Calculations on InSe(0001) [P-6m2] grown on PbBrF(001) with r2SCAN+rVV10 with HSE06 band edges yield a valence band offset ΔEv (positive if lower in PbBrF) of 1.92 eV.
With r2SCAN+rVV10 with HSE06 band edges, we obtain for F-43m BP(110) on Pnma Ca3AsN(100) a valence band offset ΔEv (positive if lower in Ca₃AsN) of -1.52 eV and a conduction band offset ΔEc (positive if lower in Ca₃AsN) of -1.20 eV.